{"formula": "Ti2IrSi2", "sg": "Immm", "xc": "PBEsol+DMFT", "electronic specific-heat coefficient γ [mJ/(mol K²)]": 11.915}
{"formula": "trigonal W₁₅Li₁₃N₂₈", "sg": "P-3, No. 147", "xc": "r²SCAN, harmonic", "ratio of the frequencies just above and just below the lowest phonon gap in r2SCAN (1 for a gapless spectrum)": 1.02, "zero-point energy EZP from r2SCAN phonons [meV per atom]": 74.9, "r²SCAN-calculated S_vib at 298 K [J/(mol K)]": 907}
{"formula": "cubic Zn₄OS₃", "sg": "P-43m, No. 215", "xc": "r2SCAN", "heat capacity at 50 K and constant volume [J/(mol K)]": 43.2, "heat capacity at 100 K and constant volume [J/(mol K)]": 95.2, "heat capacity at 200 K and constant volume [J/(mol K)]": 154.4, "heat capacity at 298 K and constant volume [J/(mol K)]": 176.0, "heat capacity at 600 K and constant volume [J/(mol K)]": 193.6, "heat capacity at 1000 K and constant volume [J/(mol K)]": 197.6}
{"formula": "tetragonal Au₄Ni₃", "sg": "I4/mmm, No. 139", "case": "under uniaxial strain of -1.2% in the [100] direction", "xc": "PBEsol+DMFT", "electronic specific-heat coefficient γ [mJ/(mol K²)]": 35.721}
{"formula": "LaFeGe3", "sg": "I4mm", "xc": "r2SCAN", "heat capacity Cp at 300 K [J/(mol K)]": 122.0, "heat capacity per unit mass at 300 K [J/g·K]": 0.296, "electronic contribution to the heat capacity [J/(mol K)]": 1.5}
{"formula": "Ca3CeMn4O12", "sg": "Pm", "xc": "r²SCAN+U", "energy above the convex hull [meV per atom]": 11, "density of states at the Fermi level [per eV per atom]": 0.15, "Sommerfeld parameter γ from the bare DOS at EF [mJ/(mol K²)]": 6.8, "ρ_calc [g/cm^3]": 5.13}
{"formula": "trigonal Sn₃Ni₂", "sg": "P-3m1, No. 164", "xc": "PBEsol+DMFT", "electronic specific-heat coefficient γ [mJ/(mol K²)]": 6.620}
{"formula": "tetragonal BiAlLa₆", "sg": "P4/mmm, No. 123", "xc": "r2SCAN", "energy above the convex hull [meV per atom]": 62, "atomization energy per atom [eV/atom]": 4.09, "density of states at the Fermi level [per eV per atom]": 1.39, "Sommerfeld parameter γ from the bare DOS at EF [mJ/(mol K²)]": 26.32, "ρ_calc [g/cm^3]": 6.96, "DFT+SOC formation energy [eV/atom]": -0.400}